DFT results

crystal, symmetry, functional, result
C28H20N4O10, P-1, r2SCAN+rVV10, n(C 2p) per atom summed over filled states 2.6; occupied C 2p band center relative to the valence band maximum -5.45 eV; n(H 1s) per atom summed over filled states 0.6; occupied H 1s band center relative to the valence band maximum -5.95 eV; n(O 2p) per atom summed over filled states 4.3; occupied O 2p band center relative to the valence band maximum -4.31 eV
cubic Zn₃BaAs₃, "Pm3̄n, no. 223", r2SCAN, n(As 4p) per atom summed over filled states 4.6; centre of gravity of the occupied As 4p states with respect to the Fermi energy -2.75 eV
tetragonal AgAcLiGe₂, "I4̄m2, no. 119", r2SCAN, n(Ac 6d) per atom summed over filled states 2.2; centre of gravity of the occupied Ac 6d states with respect to the Fermi energy -2.72 eV; n(Ac 5f) per atom summed over filled states 0.4; centre of gravity of the occupied Ac 5f states with respect to the Fermi energy -3.21 eV; n(Ag 4d) per atom summed over filled states 9.7; centre of gravity of the occupied Ag 4d states with respect to the Fermi energy -5.17 eV
orthorhombic Bi₂Pd₆Te, "Immm, no. 71", r2SCAN, n(Pd 4d) per atom summed over filled states 9.3; centre of gravity of the occupied Pd 4d states with respect to the Fermi energy -2.92 eV; n(Bi 6s) per atom summed over filled states 1.7; centre of gravity of the occupied Bi 6s states with respect to the Fermi energy -11.47 eV; n(Bi 6p) per atom summed over filled states 3.1; centre of gravity of the occupied Bi 6p states with respect to the Fermi energy -3.84 eV
Tl2CdGeBr6, R3, r2SCAN+rVV10, n(Tl 6s) per atom summed over filled states 2.0; occupied Tl 6s band center relative to the valence band maximum -3.97 eV; n(Tl 6p) per atom summed over filled states 0.7; n(Cd 4d) per atom summed over filled states 10; occupied Cd 4d band center relative to the valence band maximum -8.08 eV; n(Ge 4s) per atom summed over filled states 1.9
Cs4PuCl6, Cmce, r2SCAN+U, n(Cs 5p) per atom summed over filled states 6.0; occupied Cs 5p band center relative to the valence band maximum -10.91 eV; n(Pu 6d) per atom summed over filled states 1.0; occupied Pu 6d band center relative to the valence band maximum -5.83 eV; n(Pu 5f) per atom summed over filled states 6.0; occupied Pu 5f band center relative to the valence band maximum -0.33 eV
monoclinic InPt₃Sr₃, "C2/m, no. 12", r2SCAN, n(Pt 5d) per atom summed over filled states 9.4; centre of gravity of the occupied Pt 5d states with respect to the Fermi energy -2.81 eV; n(In 5s) per atom summed over filled states 1.5; centre of gravity of the occupied In 5s states with respect to the Fermi energy -5.64 eV; n(In 5p) per atom summed over filled states 2.2; centre of gravity of the occupied In 5p states with respect to the Fermi energy -3.08 eV
C15H16N2O, Cc, r2SCAN+rVV10, n(C 2p) per atom summed over filled states 2.8; occupied C 2p band center relative to the valence band maximum -5.48 eV; n(H 1s) per atom summed over filled states 0.6; occupied H 1s band center relative to the valence band maximum -5.91 eV; n(O 2p) per atom summed over filled states 4.7; occupied O 2p band center relative to the valence band maximum -4.08 eV
monoclinic RhSc₂GeSi, "C2/m, no. 12", r2SCAN, n(Ge 4p) per atom summed over filled states 3.2; centre of gravity of the occupied Ge 4p states with respect to the Fermi energy -2.86 eV; n(Si 3p) per atom summed over filled states 3.0; centre of gravity of the occupied Si 3p states with respect to the Fermi energy -3.73 eV
rhombohedral Ir₂Cs₃O₆, "R3̄, no. 148", r2SCAN, n(Cs 5p) per atom summed over filled states 5.9; occupied Cs 5p band center relative to the valence band maximum -8.66 eV; n(Ir 5d) per atom summed over filled states 6.6; occupied Ir 5d band center relative to the valence band maximum -3.88 eV; n(O 2p) per atom summed over filled states 4.9; occupied O 2p band center relative to the valence band maximum -3.82 eV
tetragonal AuZr₄Ge, "P4/mcc, no. 124", r2SCAN, n(Ge 4p) per atom summed over filled states 3.0; centre of gravity of the occupied Ge 4p states with respect to the Fermi energy -2.88 eV
orthorhombic Ga₂ZnNiLa, "Imm2, no. 44", r2SCAN, n(Zn 3d) per atom summed over filled states 9.9; centre of gravity of the occupied Zn 3d states with respect to the Fermi energy -7.23 eV; n(Ga 4s) per atom summed over filled states 1.2; centre of gravity of the occupied Ga 4s states with respect to the Fermi energy -6.35 eV; n(Ga 4p) per atom summed over filled states 2.4; centre of gravity of the occupied Ga 4p states with respect to the Fermi energy -2.75 eV
cubic Sn₁₂Pt₄La, "Im3̄, no. 204", r2SCAN, n(La 5d) per atom summed over filled states 2.1; centre of gravity of the occupied La 5d states with respect to the Fermi energy -2.28 eV; n(La 4f) per atom summed over filled states 0.2; centre of gravity of the occupied La 4f states with respect to the Fermi energy -1.09 eV; n(Pt 5d) per atom summed over filled states 9.0; centre of gravity of the occupied Pt 5d states with respect to the Fermi energy -3.67 eV
tetragonal Al₂Mg, "I4₁/amd, no. 141", r2SCAN, n(Al 3p) per atom summed over filled states 2.5; centre of gravity of the occupied Al 3p states with respect to the Fermi energy -3.66 eV
LaYGe2, Amm2, r2SCAN, n(La 5d) per atom summed over filled states 2.3; centre of gravity of the occupied La 5d states with respect to the Fermi energy -2.14 eV; n(La 4f) per atom summed over filled states 0.1; centre of gravity of the occupied La 4f states with respect to the Fermi energy -1.77 eV; n(Y 4d) per atom summed over filled states 2.0; centre of gravity of the occupied Y 4d states with respect to the Fermi energy -1.91 eV
Ba4PdGa, C2/c, r2SCAN, n(Ga 4p) per atom summed over filled states 3.4; centre of gravity of the occupied Ga 4p states with respect to the Fermi energy -0.72 eV
V5CoRu6, Cmmm, r2SCAN, n(V 3d) per atom summed over filled states 3.8; centre of gravity of the occupied V 3d states with respect to the Fermi energy -2.78 eV; n(Co 3d) per atom summed over filled states 7.6; centre of gravity of the occupied Co 3d states with respect to the Fermi energy -2.86 eV; n(Ru 4d) per atom summed over filled states 7.3; centre of gravity of the occupied Ru 4d states with respect to the Fermi energy -3.46 eV
NbV2Rh, Ama2, r2SCAN, n(Nb 4d) per atom summed over filled states 4.3; centre of gravity of the occupied Nb 4d states with respect to the Fermi energy -2.48 eV; n(V 3d) per atom summed over filled states 3.9; centre of gravity of the occupied V 3d states with respect to the Fermi energy -1.76 eV; n(Rh 4d) per atom summed over filled states 8.1; centre of gravity of the occupied Rh 4d states with respect to the Fermi energy -3.58 eV
triclinic C₈H₁₄N₄S, "P1̄, no. 2", r2SCAN+rVV10, n(S 3p) per atom summed over filled states 4.4; occupied S 3p band center relative to the valence band maximum -1.48 eV
monoclinic N₂H₈S₂O₈, "P2₁/c, no. 14", r2SCAN+rVV10, n(O 2p) per atom summed over filled states 4.7; occupied O 2p band center relative to the valence band maximum -2.82 eV
KCdP3O9, P-6c2, r2SCAN, n(O 2p) per atom summed over filled states 5.1; occupied O 2p band center relative to the valence band maximum -2.93 eV
orthorhombic V₄Bi₃GdO₁₆, "C222, no. 21", r2SCAN, n(Gd 5d) per atom summed over filled states 1.1; occupied Gd 5d band center relative to the valence band maximum -2.92 eV; n(Gd 4f) per atom summed over filled states 7.1; occupied Gd 4f band center relative to the valence band maximum -2.48 eV; n(Bi 6s) per atom summed over filled states 1.8; occupied Bi 6s band center relative to the valence band maximum -7.56 eV
orthorhombic In₂Sc₅Te₂, "Cmce, no. 64", r2SCAN, n(Te 5s) per atom summed over filled states 1.7; centre of gravity of the occupied Te 5s states with respect to the Fermi energy -12.62 eV; n(Te 5p) per atom summed over filled states 4.6; centre of gravity of the occupied Te 5p states with respect to the Fermi energy -4.32 eV
Mg3RhIn3Ge2, P-62m, r2SCAN, n(Ge 4s) per atom summed over filled states 1.5; centre of gravity of the occupied Ge 4s states with respect to the Fermi energy -8.38 eV; n(Ge 4p) per atom summed over filled states 3.5; centre of gravity of the occupied Ge 4p states with respect to the Fermi energy -2.71 eV
triclinic C₁₀H₁₃NOS, "P1̄, no. 2", r2SCAN+rVV10, n(C 2p) per atom summed over filled states 2.8; occupied C 2p band center relative to the valence band maximum -5.13 eV; n(H 1s) per atom summed over filled states 0.7; occupied H 1s band center relative to the valence band maximum -5.77 eV; n(O 2p) per atom summed over filled states 4.3; occupied O 2p band center relative to the valence band maximum -5.46 eV
W3MoSe2S6, P3m1, r2SCAN+rVV10, n(W 5d) per atom summed over filled states 4.9; occupied W 5d band center relative to the valence band maximum -3.67 eV; n(Mo 4d) per atom summed over filled states 5.1; occupied Mo 4d band center relative to the valence band maximum -3.85 eV; n(Se 4p) per atom summed over filled states 4.2; occupied Se 4p band center relative to the valence band maximum -3.56 eV
Cs4BaF6, R-3c, r2SCAN, n(Cs 5p) per atom summed over filled states 5.9; occupied Cs 5p band center relative to the valence band maximum -5.24 eV; n(Ba 5p) per atom summed over filled states 5.9; occupied Ba 5p band center relative to the valence band maximum -8.75 eV; n(F 2p) per atom summed over filled states 5.8; occupied F 2p band center relative to the valence band maximum -0.52 eV
orthorhombic FeZnTl₂F₆, "Immm, no. 71", r2SCAN+U, n(Fe 3d) per atom summed over filled states 6.1; occupied Fe 3d band center relative to the valence band maximum -3.33 eV; n(F 2p) per atom summed over filled states 5.7; occupied F 2p band center relative to the valence band maximum -4.78 eV
tetragonal Rh₂YLa, "P4/mmm, no. 123", r2SCAN, n(Rh 4d) per atom summed over filled states 8.4; centre of gravity of the occupied Rh 4d states with respect to the Fermi energy -2.21 eV
tetragonal K₅Rb₂O₂Br₃, "I4/mmm, no. 139", r2SCAN+rVV10, n(Br 4p) per atom summed over filled states 5.7; occupied Br 4p band center relative to the valence band maximum -4.05 eV
hexagonal AuCuCa, "P6̄m2, no. 187", r2SCAN, n(Cu 3d) per atom summed over filled states 9.9; centre of gravity of the occupied Cu 3d states with respect to the Fermi energy -2.66 eV; n(Au 5d) per atom summed over filled states 9.8; centre of gravity of the occupied Au 5d states with respect to the Fermi energy -4.97 eV
triclinic C₁₇H₁₃NO₃, "P1̄, no. 2", r2SCAN+rVV10, n(C 2p) per atom summed over filled states 2.7; occupied C 2p band center relative to the valence band maximum -4.78 eV; n(H 1s) per atom summed over filled states 0.7; occupied H 1s band center relative to the valence band maximum -5.48 eV; n(O 2p) per atom summed over filled states 4.5; occupied O 2p band center relative to the valence band maximum -3.61 eV